Formula  Space group  Functional  Result
Ni4Sb  I4/m, No. 87  r2SCAN  shear modulus 59 GPa; E 162 GPa
MgGaON  Pca21, No. 29  r2SCAN  shear modulus 73.7 GPa; E 191 GPa; Poisson ratio 0.29; crystal density 4.39 g/cm³; bulk modulus −V(∂P/∂V) 154 GPa; elastic anisotropy (universal index) 0.09